Simulation summary

With PET-OMat-S (machine-learned potential), we obtain for TiSn3S4Te4 (R3m) a conventional cell volume (hexagonal axes) of 1041 Å³ and a number of atoms in the cell of 36. Calculations on montroydite (HgO) (Pnma) with LDA yield a conventional cell volume (8 atoms) of 122.8 Å³ and a volume per atom of 15.35 Å³. With MACE-MPA-0 (machine-learned potential), we obtain for Ti2TaRh3 (P4/mmm) a unit-cell volume of 91.26 Å³ and a number of atoms in the cell of 6. Calculations on Hf3Al5 (Pmmm) with r2SCAN yield a unit cell volume (8 atoms) of 142.2 Å³. With r2SCAN, we obtain for Y2AgC (R-3m) a cell volume (hexagonal axes) of 252.8 Å³ and a number of atoms in the cell of 12. With PBEsol, we obtain for Fe2P-type Pd2Si a unit cell volume of 124.9 Å³ and a number of atoms in the cell of 9. With r2SCAN, we obtain for Ta6InSn (Pm-3) a cell volume of 148.7 Å³ and a number of formula units Z of 1. With PET-OMAD-S+D3(BJ) (machine-learned potential), we obtain for BiInSe3 (R3m) a volume of the conventional unit cell (hexagonal axes, 15 atoms) of 373.3 Å³ and a volume per atom of 24.89 Å³.